- Mg2Cd2S3Se in Cm, monoclinic: HSE unit cell volume 398.4 Å³, number of formula units Z 2
- CaBe2Ge2-type LaIr2Si2: r²SCAN unit cell volume 176.0 Å³, number of formula units Z 2
- CaCdS2O8 in Amm2, orthorhombic: GGA-PBEsol volume of the unit cell 297.2 Å³, number of formula units Z 2, volume per atom 12.38 Å³
- ZrSiO4 in P2: rigid-ion Morse (force field) unit cell volume (Z = 3) 306.3 Å³, volume per atom 17.02 Å³
- Cu2AgAsS4 in C2, monoclinic: GGA-PBEsol unit cell volume 305.3 Å³, number of atoms in the cell 16
- Cu3AsSe3S in Cm, monoclinic: HSE cell volume (Z = 2) 332.8 Å³
- In3BP4 in Amm2: WC volume of the conventional unit cell (Z = 2) 351.2 Å³, volume per atom 21.95 Å³
- La2CoNi3Ge4 in P-4m2, tetragonal: r²SCAN unit cell volume (Z = 1) 171.3 Å³